Q: What does DFT (PBEsol) give for rock salt lithium chloride?
A: The unit cell volume (Z = 4) is 129.8 Å³.

Q: What does PET-OMAD-S (machine-learned potential) give for MgTe₂ (magnesium ditelluride) in R3̄m, No. 166?
A: The unit cell volume (hexagonal axes, 9 atoms) is 288.5 Å³.